Task: estimate the DFT (r2SCAN) result for LuNbO4 [P2/c] (for T = 600 K).
Answer: frequency below which phonons contribute 50% of κL in 100 nm grains 85 1/cm and frequency below which phonons contribute 90% of κL in 100 nm grains 461 1/cm

Q: What does DFT (r2SCAN) give for LaZrO2N [Pnma] (at 300 K)?
A: The frequency below which phonons contribute 50% of κL in 100 nm grains is 85 1/cm and the frequency below which phonons contribute 90% of κL in 100 nm grains is 341 1/cm.

Task: estimate the r²SCAN+U result for Mg2VO3 [P-3m1] (at 600 K).
Answer: frequency below which phonons contribute 50% of κL in 100 nm grains 220 1/cm and frequency below which phonons contribute 90% of κL in 100 nm grains 382 1/cm

Q: What does DFT (r2SCAN) give for La4O4Se3 [Amm2] (for T = 600 K)?
A: The frequency below which phonons contribute 50% of κL in 100 nm grains is 64 1/cm and the frequency below which phonons contribute 90% of κL in 100 nm grains is 326 1/cm.

Q: What does DFT (r2SCAN) give for KNiIO6 [P312] (for T = 300 K)?
A: The frequency below which phonons contribute 50% of κL in 100 nm grains is 95 1/cm and the frequency below which phonons contribute 90% of κL in 100 nm grains is 319 1/cm.

Task: estimate the DFT (r2SCAN) result for SnP2O7 [P-1] (for T = 600 K).
Answer: frequency below which phonons contribute 50% of κL in 100 nm grains 78 1/cm and frequency below which phonons contribute 90% of κL in 100 nm grains 414 1/cm

Task: estimate the DFT (r2SCAN) result for NASICON-type RbTi2(PO4)3 (for T = 600 K).
Answer: frequency below which phonons contribute 50% of κL in 100 nm grains 164 1/cm and frequency below which phonons contribute 90% of κL in 100 nm grains 414 1/cm

Task: estimate the r²SCAN+U result for NiPtO4 [Cmmm] (for T = 300 K).
Answer: frequency below which phonons contribute 50% of κL in 100 nm grains 131 1/cm and frequency below which phonons contribute 90% of κL in 100 nm grains 259 1/cm

Q: What does DFT (r2SCAN) give for SrBe3O4 [P-62c] (at 300 K)?
A: The frequency below which phonons contribute 50% of κL in 100 nm grains is 241 1/cm and the frequency below which phonons contribute 90% of κL in 100 nm grains is 587 1/cm.

Q: What does DFT (r2SCAN) give for FePS [Pmn21] (for T = 600 K)?
A: The frequency below which phonons contribute 50% of κL in 100 nm grains is 179 1/cm and the frequency below which phonons contribute 90% of κL in 100 nm grains is 295 1/cm.

Task: estimate the DFT (r2SCAN) result for InB4O7 [Pmn21] (for T = 300 K).
Answer: frequency below which phonons contribute 50% of κL in 100 nm grains 278 1/cm and frequency below which phonons contribute 90% of κL in 100 nm grains 570 1/cm

Q: What does DFT (r2SCAN) give for rhombohedral LaOF (for T = 300 K)?
A: The frequency below which phonons contribute 50% of κL in 100 nm grains is 95 1/cm and the frequency below which phonons contribute 90% of κL in 100 nm grains is 225 1/cm.

Task: estimate the DFT (r2SCAN) result for Tb3CuSnS7 [P63] (at 600 K).
Answer: frequency below which phonons contribute 50% of κL in 100 nm grains 34 1/cm and frequency below which phonons contribute 90% of κL in 100 nm grains 100 1/cm

Q: What does r²SCAN+U give for rhombohedral CoZrF6 (for T = 300 K)?
A: The frequency below which phonons contribute 50% of κL in 100 nm grains is 69 1/cm and the frequency below which phonons contribute 90% of κL in 100 nm grains is 216 1/cm.

Q: What does DFT (r2SCAN) give for ZnSe [R3m] (at 300 K)?
A: The frequency below which phonons contribute 50% of κL in 100 nm grains is 68 1/cm and the frequency below which phonons contribute 90% of κL in 100 nm grains is 130 1/cm.

Task: estimate the r²SCAN+U result for CuMnTeO6 [P42nm] (for T = 300 K).
Answer: frequency below which phonons contribute 50% of κL in 100 nm grains 117 1/cm and frequency below which phonons contribute 90% of κL in 100 nm grains 251 1/cm

Task: estimate the DFT (r2SCAN) result for Ca2MnWN4 [Pmn21] (for T = 600 K).
Answer: frequency below which phonons contribute 50% of κL in 100 nm grains 65 1/cm and frequency below which phonons contribute 90% of κL in 100 nm grains 183 1/cm

Q: What does DFT (r2SCAN) give for Be2TeSe [P-4m2] (for T = 300 K)?
A: The frequency below which phonons contribute 50% of κL in 100 nm grains is 103 1/cm and the frequency below which phonons contribute 90% of κL in 100 nm grains is 158 1/cm.

Q: What does r²SCAN+rVV10 give for sulvanite Cu3NbTe4 [P-43m] (for T = 300 K)?
A: The frequency below which phonons contribute 50% of κL in 100 nm grains is 42 1/cm and the frequency below which phonons contribute 90% of κL in 100 nm grains is 87 1/cm.

Task: estimate the DFT (r2SCAN) result for NbO2 [I41/a] (for T = 300 K).
Answer: frequency below which phonons contribute 50% of κL in 100 nm grains 95 1/cm and frequency below which phonons contribute 90% of κL in 100 nm grains 250 1/cm

Task: estimate the DFT (r2SCAN) result for Sr6YGa(BO3)6 [R-3] (for T = 600 K).
Answer: frequency below which phonons contribute 50% of κL in 100 nm grains 57 1/cm and frequency below which phonons contribute 90% of κL in 100 nm grains 172 1/cm

Task: estimate the DFT (r2SCAN) result for PbGe(PO4)2 [C2/c] (for T = 600 K).
Answer: frequency below which phonons contribute 50% of κL in 100 nm grains 166 1/cm and frequency below which phonons contribute 90% of κL in 100 nm grains 637 1/cm

Q: What does DFT (r2SCAN) give for α-LaB3O6 (for T = 600 K)?
A: The frequency below which phonons contribute 50% of κL in 100 nm grains is 167 1/cm and the frequency below which phonons contribute 90% of κL in 100 nm grains is 820 1/cm.

Task: estimate the DFT (r2SCAN) result for Sr2SnO4 [P42/ncm] (at 300 K).
Answer: frequency below which phonons contribute 50% of κL in 100 nm grains 90 1/cm and frequency below which phonons contribute 90% of κL in 100 nm grains 386 1/cm